r2SCAN predicts that CaYCuSe2S (Cmcm) has a total (electronic + ionic) dielectric constant of 16.8.
r2SCAN predicts that NaIO3 (Pnma) has a total (electronic + ionic) dielectric constant of 11.6.